formula	symmetry	functional	result
GePdTi	P-62m	DFT (LDA)	cell volume V 134.6 Å³; number of atoms in the cell 9; volume per atom 14.95 Å³
AlGaNP	Pmm2	PET-OMat-S (machine-learned potential)	volume of the unit cell 61.97 Å³; number of formula units Z 1; volume per atom 15.49 Å³
Mn7AuN2	P4/mmm	DFT-r2SCAN	volume of the conventional unit cell (10 atoms) 127.6 Å³
Sc5CoIr4	P4/mmm	DFT-r2SCAN	unit cell volume (Z = 1) 163.9 Å³
Ba3CaSe4	P4/mmm	DFT-r2SCAN	cell volume 275.2 Å³; number of atoms in the cell 8; volume per atom 34.40 Å³
AuO12P3Ti2	R-3c	DFT-HSE06	unit cell volume (hexagonal axes) 1395 Å³; number of atoms in the cell 108
AgIn4Ni	P4/mmm	DFT-r2SCAN	volume of the unit cell 130.0 Å³; number of atoms in the cell 6
ClGaHgS2	Pnnm	r2SCAN+rVV10	cell volume V (Z = 4) 471.4 Å³
BaAlSn	P-6m2	DFT-r2SCAN	cell volume 97.72 Å³; number of formula units Z 1
Na2CdSnCl6	R3	DFT-r2SCAN	cell volume (hexagonal axes, Z = 3) 784.1 Å³
Cu2PS2Sc	I4/mmm	DFT-PBEsol	volume of the unit cell (Z = 2) 214.4 Å³
CoTa4	Ibam	MACE-MPA-0 (machine-learned potential)	volume of the unit cell 338.3 Å³; number of formula units Z 4
hydroxyl topaz (Al2H2O6Si)	Pnma	PBE+D3	volume of the conventional unit cell 360.8 Å³; number of atoms in the cell 44
Ti3AuAl2	P4/mmm	MACE-MPA-0 (machine-learned potential)	unit-cell volume (6 atoms) 98.88 Å³
CFe8Mn2	Cmmm	DFT-r2SCAN	volume of the unit cell 253.4 Å³; number of atoms in the cell 22
FeMnPdPt	Pmmm	SevenNet-l3i5 (machine-learned potential)	unit-cell volume (Z = 1) 58.00 Å³